DFT results

Compound; Space group; System; Functional; Result
AgScV2O7; #5; p-type conduction; HSE06 with spin–orbit coupling; "peak relaxation-time-normalized power factor at room temperature 6.1 ×10¹⁰ W/(m K² s); peak relaxation-time-normalized power factor at 600 K 9.2 ×10¹⁰ W/(m K² s); peak relaxation-time-normalized power factor at 900 K 8.3 ×10¹⁰ W/(m K² s)"
SrCaF5; P4/mmm; -; r2SCAN; "ω_p 0.50 eV; root mean square (RMS) electron velocity on the Fermi surface 1.11 ×10⁵ m/s; resistivity–mean free path product (ρλ) 270 ×10⁻¹⁶ Ω m²; lowest plasma frequency ω_p 0.48 eV; maximum plasma energy ħω_p 0.51 eV; electrical resistivity times electron mean free path (ρ·λ) for transport along the best axis 257 ×10⁻¹⁶ Ω m²"
H2HgNCl; #51; +1% uniaxial strain along [010], other dimensions held; HSE06+D3; computed minimum vertical band gap 3.967 eV
SrMnOSe; #11; -; r2SCAN; "rms vibrational amplitude of strontium along a single axis at T = 0 K 0.045 Å; rms vibrational amplitude of manganese along a single axis at T = 0 K 0.049 Å; rms vibrational amplitude of oxygen along a single axis at T = 0 K 0.061 Å; rms vibrational amplitude of selenium along a single axis at T = 0 K 0.047 Å"